PBEsol gives orthorhombic SnGe (Imm2) a cell volume V of 456.8 Å³ and a number of formula units Z of 8.